Compound	Space group	Theory	Result
Li3AgCu2P2S8	C2, monoclinic	r2SCAN meta-GGA	cell volume 607.1 Å³; number of formula units Z 2; volume per atom 18.97 Å³
TaAs	I41md, tetragonal	DFT (PBE)	cell volume (8 atoms) 140.8 Å³; volume per atom 17.61 Å³